Simulation summary

Calculations on tetragonal Fe2B [I4/mcm] (double counting: fixed, bands: r2scan, kelvin: 300) with r²SCAN+DMFT at 300 K with a fixed double counting, paramagnetic yield an E_g (DMFT, paramagnetic) of 0.0 eV, a largest persistent on-site moment along one axis in the paramagnetic DMFT solution of 0.72 Bohr magnetons and a maximum DMFT instantaneous local moment √⟨m_z²⟩ of 1.95 Bohr magnetons. In experiments on it, the band gap is 0 eV (a metal, no gap).
Calculations on K3Sm2AcSe6 [C2/m] with r²SCAN+rVV10 yield an n-type DOS effective mass of 1.2 m₀, a conduction band effective density of states N_c at 300 K of 3.1e+19 cm⁻³, an energy difference between the first and second conduction bands of 0.33 eV, an effective mass of holes of 0.90 m₀, a DOS effective mass m*_DOS (holes) of 1.6 m₀ and a N_v at 300 K of 4.9e+19 cm⁻³.
With PBEsol, we obtain for YTiNO2 [I212121] (remark: without LO-TO splitting) a highest-frequency Γ mode without LO–TO splitting of 869 cm-1.
Calculations on BaGaPd [C2/m, No. 12] with r²SCAN yield a Pd quadrupolar coupling constant C_Q (absolute value) of 163 MHz, a highest Pd NQR frequency of 48.5 MHz, an electric field gradient V_zz at Ga of 8.40 ×10²¹ V/m², an EFG asymmetry (Ga) of 0.73, a Ga quadrupolar coupling constant C_Q (absolute value) of 34.8 MHz and a highest Ga NQR frequency of 18.8 MHz.
With r²SCAN, we obtain for Mn₂RhV₃ [P4/mmm, No. 123] a shear modulus of 80.7 GPa, a Young's modulus of 196 GPa, a Poisson's ratio of 0.21, a volumetric mass density of 7.49 g cm⁻³, an inverse volume compressibility of 115 GPa and a universal anisotropy index A^U of 0.23.
Calculations on Ag₈InSn₂ [C2/m, No. 12] with r²SCAN yield a product of resistivity and electron mean free path along the least favourable axis of 17.1 ×10⁻¹⁶ Ω m².
With r²SCAN, we obtain for ScTc₂W [Fm-3m, No. 225] a B_0 of 231 GPa.
Calculations on the (10-11) surface of WC-type SeZr (top layer Se, then Zr and, on the other side, top layer Zr, then Se) with r²SCAN yield an average surface energy of 1.41 J/m2 and a mean direction-averaged surface stress (tensile positive) of 1.5 N/m.
Calculations on the (01-12) surface of Mg₃O₆Te [R-3, No. 148] with r²SCAN yield a surface energy σ of 1.37 J/m2.
Calculations on C3H2KN5O5 [P21/c] with r²SCAN+rVV10 yield an effective mass of holes at an angle of 11° to [101] of 8.9 m₀, a hole effective mass along the b axis of 34 m₀ and an effective mass of holes at an angle of 7° to [10−1] of 36 m₀.
Calculations on F₈InLaNa₂ [Pmmm, No. 47] with r²SCAN yield an E_above_hull of 44 meV per atom, a cohesive energy of 4.70 eV/atom and a volumetric mass density of 4.63 g cm⁻³.
Calculations on MnO₇P₂Rb [P2₁/c, No. 14] with r²SCAN+U yield a B_0 of 57 GPa.
With r²SCAN, we obtain for As₃YZn₃ [Ama2, No. 40] an E_above_hull of 0.0 meV per atom, a cohesive energy of 3.13 eV/atom and a volumetric mass density of 5.70 g cm⁻³.
With HSE06, we obtain for CdF₄Li [P-1, No. 2] a computed minimum direct band gap of 2.87 eV.
Calculations on La₅N₂O₁₄Y [Cmmm, No. 65] with r²SCAN yield a computed band gap of 2.04 eV.
With r²SCAN+rVV10, we obtain for MgO₄W [C2/c, No. 15] a r.m.s. amplitude of vibration of oxygen parallel to the a axis at 298 K of 0.082 Å, an rms displacement of O along the b axis at 298 K of 0.091 Å and a u_rms,∥c(O, 298 K) of 0.085 Å.